{"compound": "HfZr₅Zn₄", "space_group": "#123", "method": "r²SCAN", "unit-cell volume [Å³]": 193.3, "number of formula units Z": 1, "volume per atom [Å³]": 19.33}
{"compound": "Sr₂HfMoN₄", "space_group": "#12", "method": "GGA-PBEsol", "unit cell volume [Å³]": 209.6, "number of formula units Z": 2}
{"compound": "Sc4AgNi2Zn", "space_group": "R-3m", "method": "r²SCAN", "unit-cell volume (hexagonal axes) [Å³]": 417.3, "number of formula units Z": 3}
{"compound": "TaSiCSn", "space_group": "#25", "method": "GGA-PBEsol", "cell volume [Å³]": 66.07, "number of atoms in the cell": 4, "volume per atom [Å³]": 16.52}
{"compound": "BaZnAlSi₂", "space_group": "#119", "method": "rev-vdW-DF2", "cell volume V (Z = 2) [Å³]": 212.7}
{"compound": "Cd₃SSe₂", "space_group": "#44", "method": "PET-MAD-S 1.6 (machine-learned potential)", "cell volume V [Å³]": 331.4, "number of atoms in the cell": 12}
{"compound": "Ba₂Ir₂AlIn₇", "space_group": "#10", "method": "GGA-PBEsol", "volume of the conventional unit cell [Å³]": 289.4, "number of formula units Z": 1, "volume per atom [Å³]": 24.12}
{"compound": "SnPbGe₂Se₄", "space_group": "#6", "method": "DFT-LDA", "unit cell volume (8 atoms) [Å³]": 189.9, "volume per atom [Å³]": 23.74}
{"compound": "NaCdClBr₂", "space_group": "#11", "method": "GGA-PBEsol", "cell volume [Å³]": 277.6, "number of formula units Z": 2}
{"compound": "Nb₂CoInS₂", "space_group": "#6", "method": "GGA-PBEsol", "unit cell volume (Z = 1) [Å³]": 95.40}
{"compound": "Cu₂ZnAlTe₄", "space_group": "#42", "method": "GGA-PBEsol", "unit-cell volume (Z = 4) [Å³]": 849.0}
{"compound": "TaNiB", "space_group": "Cmcm", "method": "r2SCAN+rVV10", "unit cell volume [Å³]": 130.8, "number of formula units Z": 4, "volume per atom [Å³]": 10.90}